First-principles data

Calculations on Sc2Ti3Si4 in P21/c with r2SCAN yield an interband contribution to ε_2 at 0.5 eV of 75, an interband contribution to ε_2 at 0.75 eV of 41, an interband contribution to ε_2 at 1 eV of 25, an interband contribution to ε_2 at 1.25 eV of 20, an interband contribution to ε_2 at 1.5 eV of 19 and an interband contribution to ε_2 at 2 eV of 16.